First-principles data

| formula | symmetry | case | method | remark | result |
|---|---|---|---|---|---|
| CoGa4Y | Cmcm, no. 63 | - | DFT-r2SCAN | - | Y 4d PDOS at EF (states/eV/Y atom) 0.33; Co 3d PDOS at EF (states/eV/Co atom) 0.61; Ga 4s PDOS at EF (states/eV/Ga atom) 0.043; Ga 4p PDOS at EF (states/eV/Ga atom) 0.18 |
| Bi2O6TiZn | Cm, no. 8 | - | r2SCAN+rVV10 shifted to the HSE06 gap | - | E_onset (direct absorption, α = 1/μm) 4.11 eV; calculated absorption onset relative to the band gap 1.49 eV; E_onset (direct absorption, α = 10/μm) 4.78 eV; absorption coefficient at 589 nm from direct transitions 0.00 per μm; η_max of an ideal 0.5 μm thick solar cell (direct transitions only) 0.0 % |
| I4/mmm In(110)/Fm-3m RbI(110) stack, coincidence cell 3 | - | - | r2SCAN+rVV10 | - | minimum distance across the interface d_min 3.25 Å; interface dipole 0.735 eV |
| HRbSn | P2_1/m, no. 11 | - | DFT-PBEsol | - | frequency of the lowest Γ-point optical mode (negative values denote imaginary frequencies) 60.43 1/cm |
| InPdPt3 | Pnma, no. 62 | - | DFT-r2SCAN | - | Im ε_inter at ħω = 3 eV 12; Im ε_inter at ħω = 5 eV 5.4 |
| AgSiZr2 | Cmcm, no. 63 | - | DFT-r2SCAN | - | total magnetic moment per atom 0.00 μ_B/atom |
| Cl6Cs2ErNa | Fm-3m, no. 225 | erbium antisite on the sodium site | r2SCAN+rVV10 with HSE06 band edges | - | zero-phonon line energy E_ZPL for capture of a hole by the defect with charge +1 5.00 eV; Franck–Condon shift for hole capture at charge +1 0.64 eV; mean phonon energy ħω for hole capture at q = +1 33 meV; lower bound on the Huang–Rhys factor S for hole capture in charge state +1 19.7; ΔEb (classical, nonradiative hole capture, q = +1) 7.35 eV; peak photon energy emitted if hole capture by the +1 charge state is radiative 4.35 eV |
| Al4AuPt3Sr2 | P-4m2, no. 115 | - | DFT-r2SCAN | - | density of states at the Fermi level with spin-orbit coupling 0.49 per eV per atom |
| C6H2ClN3O6 | P2_1/c, no. 14 | - | r2SCAN+rVV10 | - | main component Vzz of the EFG tensor at Cl 38.8 ×10²¹ V/m²; quadrupole asymmetry parameter for chlorine 0.21; absolute value of the nuclear quadrupole coupling constant of chlorine 76.6 MHz; Cl NQR frequency ν_NQR (highest line) 38.6 MHz |
| CoSb2-type IrN2 | - | -2.25% biaxial strain in the (100) plane, other dimensions held | DFT-r2SCAN | - | harmonic average of the effective mass of holes over crystal directions 0.413 m_0; average in-plane stress (tensile positive) -25.25 GPa |
| CsKTe2Tl2 | P-3m1, no. 164 | - | r2SCAN+rVV10 | - | heat of formation -0.80 eV/atom |
| Rb2Sr(SeO4)2 | R-3m | holes | r2SCAN + spin-orbit coupling | The holes are so heavy that they may hop rather than move in bands, which the calculation assumes | max. power factor/τ (T = 300 K) 12 ×10¹⁰ W/(m K² s); max. power factor/τ (T = 600 K) 15 ×10¹⁰ W/(m K² s); max. power factor/τ (T = 900 K) 15 ×10¹⁰ W/(m K² s) |